Simulation summary

Crystal; Symmetry; Functional; Result
orthorhombic La4AsN2; Cmcm; DFT-r2SCAN; "Vzz(As) -4.87 ×10²¹ V/m²; As quadrupolar asymmetry parameter ηQ 0.07; modulus of the arsenic nuclear quadrupole coupling e²Qq/h 36.6 MHz; highest ν_NQR(As) 18.3 MHz; Vzz(N) -1.55 ×10²¹ V/m²"
monoclinic Y2AgIn2; C2/m; DFT-r2SCAN; "Vzz(Ag) 6.87 ×10²¹ V/m²; Ag quadrupolar asymmetry parameter ηQ 0.04"
KSbClF3; Pbca; DFT-r2SCAN; "Vzz(K) -1.61 ×10²¹ V/m²; K quadrupolar asymmetry parameter ηQ 0.47; modulus of the potassium nuclear quadrupole coupling e²Qq/h 2.35 MHz; highest ν_NQR(K) 1.22 MHz; Vzz(Sb) -35.0 ×10²¹ V/m²; Sb quadrupolar asymmetry parameter ηQ 0.07"
CaNb2O6; C2/m; DFT-r2SCAN; "Vzz(Ca) 3.14 ×10²¹ V/m²; Ca quadrupolar asymmetry parameter ηQ 0.07; modulus of the calcium nuclear quadrupole coupling e²Qq/h 3.10 MHz; highest ν_NQR(Ca) 0.663 MHz; Vzz(Nb) -4.22 ×10²¹ V/m²; Nb quadrupolar asymmetry parameter ηQ 0.68"
WFeP8; P-31c; DFT-r2SCAN; "Vzz(W) 2.26 ×10²¹ V/m²; W quadrupolar asymmetry parameter ηQ 0.00; Vzz(Fe) -1.18 ×10²¹ V/m²; Fe quadrupolar asymmetry parameter ηQ 0.00"
orthorhombic Hf3Mn; Immm; DFT-r2SCAN; "Vzz(Mn) 3.06 ×10²¹ V/m²; Mn quadrupolar asymmetry parameter ηQ 0.22; modulus of the manganese nuclear quadrupole coupling e²Qq/h 24.4 MHz; highest ν_NQR(Mn) 7.26 MHz"
V2CrGa2; C2/m; DFT-r2SCAN; "Vzz(Cr) 2.20 ×10²¹ V/m²; Cr quadrupolar asymmetry parameter ηQ 0.67; modulus of the chromium nuclear quadrupole coupling e²Qq/h 7.98 MHz; highest ν_NQR(Cr) 4.28 MHz"
triclinic Y2Co(SO4)2(TeO3)2; P-1; r²SCAN+U; "Vzz(Te) -49.1 ×10²¹ V/m²; Te quadrupolar asymmetry parameter ηQ 0.12; Vzz(S) 1.80 ×10²¹ V/m²; S quadrupolar asymmetry parameter ηQ 0.66; modulus of the sulfur nuclear quadrupole coupling e²Qq/h 3.02 MHz; highest ν_NQR(S) 1.62 MHz"
hexagonal NaNbTe2; P63/mmc; r²SCAN+rVV10; "Vzz(Na) -0.41 ×10²¹ V/m²; Na quadrupolar asymmetry parameter ηQ 0.00; modulus of the sodium nuclear quadrupole coupling e²Qq/h 1.04 MHz; highest ν_NQR(Na) 0.520 MHz; Vzz(Nb) -4.87 ×10²¹ V/m²; Nb quadrupolar asymmetry parameter ηQ 0.00"
cubic K3SbS3; P213; r²SCAN+rVV10; "Vzz(Sb) -26.5 ×10²¹ V/m²; Sb quadrupolar asymmetry parameter ηQ 0.00; modulus of the antimony nuclear quadrupole coupling e²Qq/h 348 MHz; highest ν_NQR(Sb) 104 MHz; Vzz(S) 14.3 ×10²¹ V/m²; S quadrupolar asymmetry parameter ηQ 0.11"
Na5MnZr2F15; Cmcm; r²SCAN+U; "Vzz(Mn) -4.63 ×10²¹ V/m²; Mn quadrupolar asymmetry parameter ηQ 0.71; modulus of the manganese nuclear quadrupole coupling e²Qq/h 37.0 MHz; highest ν_NQR(Mn) 10.3 MHz; Vzz(Zr) 2.93 ×10²¹ V/m²; Zr quadrupolar asymmetry parameter ηQ 0.77"
rhombohedral Rb4TlLa3S8; R-3m; r²SCAN+rVV10; "Vzz(Tl) 1.44 ×10²¹ V/m²; Tl quadrupolar asymmetry parameter ηQ 0.00; Vzz(La) 6.27 ×10²¹ V/m²; La quadrupolar asymmetry parameter ηQ 0.06; modulus of the lanthanum nuclear quadrupole coupling e²Qq/h 31.2 MHz; highest ν_NQR(La) 6.69 MHz"
K2Na3At5; C2/m; r²SCAN+rVV10; "Vzz(K) -0.13 ×10²¹ V/m²; K quadrupolar asymmetry parameter ηQ 0.33; modulus of the potassium nuclear quadrupole coupling e²Qq/h 0.190 MHz; highest ν_NQR(K) 0.097 MHz"
trigonal CaRh2O6; P-31m; DFT-r2SCAN; "Vzz(Ca) -1.19 ×10²¹ V/m²; Ca quadrupolar asymmetry parameter ηQ 0.32; modulus of the calcium nuclear quadrupole coupling e²Qq/h 1.18 MHz; highest ν_NQR(Ca) 0.250 MHz; Vzz(Rh) 1.29 ×10²¹ V/m²; Rh quadrupolar asymmetry parameter ηQ 0.55"
trigonal TlCaYCl6; P-31c; r²SCAN+rVV10; "Vzz(Y) 0.179 ×10²¹ V/m²; Y quadrupolar asymmetry parameter ηQ 0.00; Vzz(Cl) -3.41 ×10²¹ V/m²; Cl quadrupolar asymmetry parameter ηQ 0.68; modulus of the chlorine nuclear quadrupole coupling e²Qq/h 6.75 MHz; highest ν_NQR(Cl) 3.62 MHz"
orthorhombic TiNi2Cu; Pmmn; DFT-r2SCAN; "Vzz(Ti) 1.49 ×10²¹ V/m²; Ti quadrupolar asymmetry parameter ηQ 0.04; modulus of the titanium nuclear quadrupole coupling e²Qq/h 8.92 MHz; highest ν_NQR(Ti) 1.91 MHz; Vzz(Ni) 0.74 ×10²¹ V/m²; Ni quadrupolar asymmetry parameter ηQ 0.39"